With r2SCAN, we obtain for rutile-type RhO2 an elastic stiffness constant C11 of 283 GPa, an elastic stiffness constant C12 of 252 GPa, an elastic stiffness constant C13 of 182 GPa, an elastic stiffness constant C33 of 548 GPa, an elastic stiffness constant C44 of 115 GPa and an elastic stiffness constant C66 of 215 GPa.

With r2SCAN with HSE06 band edges, we obtain for amorphous ZrO2 with a largely disordered Ir3Lu metal gate, with 7 interfacial O atoms per nm² (remark: a learned potential made the glass; doubtful) a p-type SBH of 2.942 eV.

Calculations on Ga2In8Ag in Immm, #71 with r2SCAN yield a lightness (L*) of 96, an a* coordinate in CIELAB color space of 0.00, a color parameter b* of 0.00 and a C*ab of 1.

With r2SCAN, we obtain for CdWN2 in P63/mmc a density ρ of 11.89 g cm⁻³, a formation energy with respect to competing phases of 171 meV atom⁻¹, a cohesive energy of 4.84 eV atom⁻¹ and a total density of states (TDOS) at EF of 0.10 per eV per atom.

Calculations on InTlS2-III with r2SCAN+rVV10 yield a B0 of 57 GPa.

With r2SCAN+rVV10, we obtain for SnZnSe2 in Pmn21, #31 an atomic volume of 25 Å³/atom.

With r2SCAN+rVV10, we obtain for La7C2Bi3 in Cmmm an Im ε_inter at ħω = 3 eV of 15 and an Im ε_inter at ħω = 5 eV of 8.9.

Calculations on KInGe2Cl8 in P-1 with r2SCAN+rVV10 yield a mean Bader atomic volume of potassium of 21.3 Å³, a mean Bader atomic volume of indium of 13.8 Å³, a mean Bader atomic volume of germanium of 21.0 Å³ and a mean Bader atomic volume of chlorine of 30.8 Å³.

Calculations on RuAsP in Pmn21, #31 with r2SCAN yield a highest polar LO phonon frequency of 466 1/cm.

Calculations on a Co2Si contact to Ga2AsSb(001) with r2SCAN with HSE06 band edges (remark: this method failed a lab check: a barrier's change between two contacts on one III–V crystal; this method failed a lab check: a barrier's change between two nitrides or other such compounds on Si or Ge) yield an n-type SBH of 0.19 eV and a p-type SBH of 0.22 eV.

With r2SCAN, we obtain for M′-TaSmO4 a B0 of 163 GPa.

With r2SCAN, we obtain for Ni2AgGa2 in P4/mbm a lightness (L*) of 79, an a* coordinate in CIELAB color space of 0.00, a color parameter b* of 6 and a C*ab of 6.

With r2SCAN+rVV10, we obtain for C6H10N2Na2O10S2Zn in P21/c, #14 an electron occupation of the 3d subshell per zinc atom of 10, an occupied Zn 3d band center relative to the valence band maximum of -3.89 eV, an electron occupation of the 2p subshell per carbon atom of 2.5, an occupied C 2p band center relative to the valence band maximum of -5.55 eV, an electron occupation of the 2p subshell per oxygen atom of 4.9 and an occupied O 2p band center relative to the valence band maximum of -3.53 eV.

With r2SCAN, we obtain for In4Pt2Pd in R-3m, #166 an absorption cross section per unit volume of a small sphere in water from 400 to 700 nm of 20 μm²/μm³ and an absorption cross section per unit volume of a small sphere in water from 700 to 1350 nm of 4.4 μm²/μm³.

With r2SCAN, we obtain for NiMgSi in Pnma, #62 an elastic stiffness constant C44 of 55.7 GPa, an elastic stiffness constant C55 of 66.4 GPa and an elastic stiffness constant C66 of 47.1 GPa.

With r2SCAN with HSE06 band edges, we obtain for antisite Ca on the Ba sublattice in barytocalcite BaCaC2O6 an unpaired electron count at charge +1 of 1, an unpaired electron count at charge 0 of 0.00, an unpaired electron count at charge -2 of 0.00 and an unpaired electron count at charge -4 of 0.00.

With HSE06, we obtain for CsGeOF in Pna21, #33 a calculated direct gap Eg^dir of 3.97 eV, a calculated Eg (with SOC) of 3.96 eV, a density ρ of 3.79 g cm⁻³ and a formation energy with respect to competing phases of 43 meV atom⁻¹.

With r2SCAN+D3(BJ)-ATM, we obtain for CaC2-III in C2/m an ε(0) of 9.

Calculations on Ag2Pd(SO4)2 in P-1 with r2SCAN yield a m* of holes at 4° from the c-axis of 2.3 mₑ, a m*h (6° off [1−10]) of 6.1 mₑ and a m*h (17° off [110]) of 12 mₑ.

Calculations on Al7La12Si in I4/mcm, #140 with r2SCAN yield a magnetic moment of 0.0 μB per atom.

Calculations on Cu3PO4 in P-43m with r2SCAN yield a mean Bader atomic volume of copper of 13.0 Å³, a mean Bader atomic volume of phosphorus of 2.8 Å³ and a mean Bader atomic volume of oxygen of 11.9 Å³.

Calculations on InNi9La2 in Cmmm, #65 with r2SCAN yield a formation enthalpy of -0.2 eV atom⁻¹.

With HSE12, we obtain for Ag2Co5Ir in Amm2, #38 a magnetic moment of 1.5 μB per atom.

With HSE06, we obtain for TaCrO5 in Pnma, #62 a calculated Eg of 1.2 eV.

Calculations on Li5Co3O8 in C2/m with r2SCAN+U yield a hole effective mass at 8° from the normal to the bc plane of 2.4 mₑ, a hole eff. mass (b direction) of 8.2 mₑ and a m* of holes at 8° from the c-axis of 8.8 mₑ.

With r2SCAN, we obtain for Sn3La10Te3 in P-62m, #189 a B0 of 52 GPa.

With r2SCAN with spin–orbit coupling, we obtain for Y3LiSi2O8F2 in C2/c, #15 a valence-band spin-splitting energy of 0.00 meV, a valence-band spin-splitting coefficient α of 0.00 eV Å, a conduction-band spin splitting of 0.00 meV and a spin-splitting coefficient αCB of 0.00 eV Å.

Calculations on K on Ba's site in BaSc2Si3O10 in P21/m with r2SCAN with HSE06 band edges (remark: further charges may be stable) yield a free-to-bound emission linewidth at 300 K (electron capture in charge state 0) of 0.79 eV.

With r2SCAN, we obtain for In2Pd7Ba3 in R-3m, #166 an unscreened Drude plasma energy of 3.19 eV, an unscreened plasma energy (minimum over polarisation directions) of 2.69 eV, a lowest bulk plasmon energy of 20.07 eV, a solar absorptance at zero transmittance of 46 %, a visible light transmittance of a 10 nm film of 28 % and a hyperbolic spectral bandwidth Δ(ħω) of 0.00 eV.

Calculations on monolayer InSe on As(0001) with r2SCAN+rVV10 with HSE06 band edges (remark: this method failed a lab check: a barrier's change between two contacts, against spectra) yield an n-type SBH of 0.562 eV and a p-type SBH of 1.85 eV.

With r2SCAN, we obtain for PtSi on BeTe(110) an energy per unit interface area of 1.09 J m-2.

With PET-OMat-S (machine-learned potential), we obtain for Pb4SSe2Te in Cmmm, #65 an atomic volume of 30 Å³/atom.